Computed values

compound, space group, functional, result
Pt3Si, Pm-3m, MACE-MPA-0 (machine-learned potential), conventional cell volume (4 atoms) 59.07 Å³; volume per atom 14.77 Å³
MnCoB2, Pmc2_1, DFT (r2SCAN), conventional cell volume (Z = 2) 64.16 Å³; volume per atom 8.020 Å³
LaCuAl5, P4/mmm, DFT (r2SCAN), conventional cell volume 134.0 Å³; number of formula units Z 1
Tm2Ir9B6, P6/mmm, DFT (r2SCAN), conventional cell volume 232.2 Å³; number of atoms in the cell 17